compound  space group  functional  result
K3Ta2NbO9  P-3m1  r2SCAN+D3(BJ)-ATM  cell volume 189.9 Å³; number of formula units Z 1; volume per atom 12.66 Å³
tetragonal LiTaO3  P4/mbm  MACE-MPA-0 (machine-learned potential)  unit cell volume 116.6 Å³; number of atoms in the cell 10